Computed values

formula, symmetry, method, result
NaCl-type NaBr, -, revPBE+D3(BJ), unit cell volume 205.2 Å³; number of formula units Z 4; volume per atom 25.65 Å³
Ge11Si3, Cm, PET-OMAD-S (machine-learned potential), unit cell volume 618.2 Å³; number of formula units Z 2
ZrNbFe3Co, #160, PET-OMat-S (machine-learned potential), "unit cell volume (hexagonal axes, 18 atoms) 245.9 Å³; volume per atom 13.66 Å³"
CoPd5Se12, #12, r2SCAN+rVV10, unit cell volume (Z = 2) 736.9 Å³; volume per atom 20.47 Å³
Li5Lu5Mg2O12, I-4m2, r2SCANh, unit cell volume 542.9 Å³; number of formula units Z 2
Sr2Hg4CdTl, #166, DFT (PBEsol), "unit cell volume (hexagonal axes, Z = 3) 619.7 Å³"
Ru5Co3Al8, Pmmm, PET-OMat-S (machine-learned potential), unit cell volume (Z = 1) 206.4 Å³
LaLu5Al2O12, #8, SevenNet-0 (machine-learned potential), unit cell volume (Z = 2) 516.5 Å³; volume per atom 12.91 Å³